Computed values

Within G0W0 from r2SCAN (with r2SCAN's spin-orbit coupling added), ScKTe2 [R-3m] is found to have a theoretical lowest direct G₀W₀ quasiparticle gap including SOC of 2.44 eV and a theoretical minimum direct gap minus fundamental gap from G0W0 with spin-orbit coupling of 0.61 eV.
SnTiO3Te [R-3] was studied in r2SCAN meta-GGA, where its atomic volume equals 21.7 Å³ per atom.
Within r2SCAN meta-GGA, Mo (+3% [111] uniaxial strain) is found to have an electron-phonon resistivity at 300 K of 5.7 μΩ·cm. Experimentally, unstrained Mo (Im-3m) has a resistivity of 5.6 μΩ cm (bulk).
Within HSE (33% exact exchange) defect energies in mass action, a crystal of GaSb grown at anion share 0.62 and a temperature of 400 °C, with zinc doping of 10^18.16 per cm³ (remark: an upper limit) is found to have a common logarithm of the compensating charge per cubic centimetre of 12.
NbCsF6 [R-3] was studied in revPBE (remark: doubtful), where its m_e* equals 7.07 m0.
AlLi3F6 [C2] was studied in GGA-PBEsol, where its formation energy equals -3.20 eV/atom. Measurements on AlLi3F6 (B) find a formation enthalpy of -808.7 kcal/mol (298 K).
La2TeBr2 [P-3m1] was studied in r2SCAN+rVV10, where its atomic volume equals 34.2 Å³ per atom.
Within GGA-PBE, rock-salt LuS [Fm-3m] is found to have a DOS near E_F (about ±0.4 eV) of 0.379 states/eV per atom.
Within VASP (PBE+U), Li paired with O in Al9Ga27N36 is found to have an energy of the defect level above the VB edge of 1.065 eV, an E_b (hole capture) of 0.134 eV, a base-10 logarithm of the hole capture coefficient of -6.03 cm³/s and a peak temperature in the DLTS spectrum of 451 K.
Within PBE+U, VCdCsF6 [Imma] is found to have a net magnetization of 0.00 μ_B/atom.
Rb3Zn2F7 [R3m] was studied in r2SCAN meta-GGA, where its net magnetization equals 0.00 μ_B/atom.
Within r2SCAN+U, GaNiLi2O4 [P-1] is found to have a maximum local magnetic moment of 0.99 μ_B, a saturation magnetic polarisation J_s of 0.00 T and a FM stabilisation energy against the most favourable competing order of -4 meV per magnetic atom.
Within r2SCAN meta-GGA, Ni2Co7Y3 [R3m] is found to have a crystallographic density D_x of 7.61 g cm⁻³, a cohesion energy of 4.69 eV/atom and a density of states at the Fermi level of 0.867 per eV per atom.
Au3Mn4CaO12 [Im-3] was studied in r2SCAN+U, where its atomic volume equals 10.7 Å³ per atom.
rock-salt RbF (pressure: 1 GPa) was studied in GGA-PBE, where its m_e* equals 0.47 m0.
Within r2SCAN+D4, As3POS5 [P21/m] is found to have a crystallographic density D_x of 2.98 g cm⁻³ and an E_hull (compound itself excluded from the hull) of 47 meV atom⁻¹.